DFT results

Ag2Pt3O8 (silver platinum oxide) (space group C2/m, monoclinic) / DFT (r2SCAN) / calculated band gap 0.0 eV
PbGe (lead germanide) (space group Imm2, orthorhombic) / PET-OMAD-S (machine-learned potential) / energy of formation 0.2 eV/atom
KSc2Hf4B10O2 (space group P-6m2) / DFT (r2SCAN) / density 8.01 g/cm³ / cohesive energy 6.72 eV/atom / states at Fermi level 0.193 per eV per atom
RbReO3S (space group P21/c) / DFT (r2SCAN) / calculated band gap 3.1 eV
Zn2HgTe2S (space group Cmc21, orthorhombic), (310) surface / r2SCAN+rVV10 / surface energy 0.4 J/m2
AuAsTe (space group P-1, triclinic), (010) surface, 10.7 Å thick film / MS-PBEl (remark: doubtful: it includes the strain energy of another functional's geometry) / surface energy 0.0 J/m2
CdMgSe (Cd fraction 0.5)–GaSb heterointerface (substrate: GaSb(110)) / HSE06+SOC (remark: this method failed a lab check: barrier for electrons) / electron barrier from the first layer into the second 0.309 eV
HgZn3S4 (mercury zinc sulfide) (space group Pmn21, orthorhombic) / hybrid DFT (HSE06) / calculated band gap 2.5 eV